Computed values

| compound | symmetry | theory | largest altermagnetic splitting [eV] | mean altermagnetic splitting [eV] | lead of the best altermagnetic order over the best other [meV per magnetic atom] |
|---|---|---|---|---|---|
| orthorhombic Fe2O5As | No. 62 | r2SCAN+U | 0.06 | 0.004 | 15.4 |
| Li2NiCoO4 | C2/c | r2SCAN+U | 0.45 | 0.089 | 0.2 |